1. Ba2CrHfO6 (space group P4/mmm): LDA (remark: another spin order may be lower) net moment 2.00 μB/formula unit
2. MnO6Se2Sr (space group P21/c): r2SCAN+U net moment 0.00 μB/formula unit
3. In2P3S6Zr6 (space group P63/m): r2SCAN total spin moment per formula unit 0.00 μB
4. Al2S2Te (space group I41md): HSE06 magnetic moment 0.00 μB/formula unit
5. Ga3O14Pb3SbSi2 (space group P321): HSE06 total magnetic moment per formula unit 0.00 μB
6. Sr2PtCo3 (space group R-3m): PBEsol (remark: another spin order may be lower) net moment per formula unit 3.86 μB
7. Cu3Au-type MnNi3: PBE total spin moment per formula unit 4.90 μB
8. Cs2S3Sn2 (space group I213): r2SCAN+rVV10 net moment per formula unit 0.00 μB